{"formula": "CaF2", "sg": "Fm-3m", "case": "La on Ca's site next to O on F's site", "xc": "HSE06", "remark": "the host may rearrange around La_Ca–O_F(+2)", "total magnetization for charge state q = +2 [μ_B]": 0}
{"formula": "Fe3CoB4", "sg": "Pm", "xc": "r2SCAN", "bare plasma frequency ω_pl [eV]": 1.96, "r.m.s. Fermi speed [×10⁵ m/s]": 1.72, "bulk resistivity × electron mean free path [×10⁻¹⁶ Ω m²]": 24.6, "minimum plasma frequency [eV]": 1.18, "maximum plasma frequency [eV]": 2.43, "resistivity × MFP along the best axis [×10⁻¹⁶ Ω m²]": 17.5}
{"formula": "Fm-3m Co(111) on P63/mmc WSe2(0001)", "xc": "r2SCAN+rVV10", "shortest nearest-neighbor distance across the interface [Å]": 2.40, "interface dipole [eV]": 0.83}
{"formula": "Ti2La2O5S2", "sg": "I4/mmm", "xc": "HSE06 with spin–orbit coupling", "σ_a/τ (undoped, 900 K) [×10¹⁸ per Ω m s]": 5.2e-05}
{"formula": "rock-salt YSb", "sg": "Fm-3m", "case": "electrons", "xc": "HSE06 with spin–orbit coupling", "Seebeck coefficient at 300 K and a carrier concentration of 1e+18 cm⁻³ [μV K⁻¹]": -9, "Seebeck coefficient at 300 K and a carrier concentration of 1e+19 cm⁻³ [μV K⁻¹]": -9, "Seebeck coefficient at 300 K and a carrier concentration of 1e+20 cm⁻³ [μV K⁻¹]": -9, "Seebeck coefficient at 300 K and a carrier concentration of 1e+21 cm⁻³ [μV K⁻¹]": -10}
{"formula": "AlScTe2", "sg": "P-6m2", "case": "superlattice period 2 + 2", "xc": "HSE06", "N(E) within ~0.4 eV of E_F [states/eV per atom]": 0.255, "frequency of the highest optical mode at Γ in the computed cell [cm-1]": 281.3}
{"formula": "InPt12Mn3", "sg": "Im-3m", "xc": "r2SCAN", "total magnetic moment per atom [μB per atom]": 0.88}
{"formula": "Sn5Ba", "sg": "P6/mmm", "xc": "r2SCAN", "shear modulus [GPa]": 14.2, "tensile modulus [GPa]": 37.9, "Poisson's coefficient ν": 0.34, "density [g/cm3]": 6.66, "modulus of hydrostatic compression [GPa]": 37.9, "universal elastic anisotropy index": 2.1}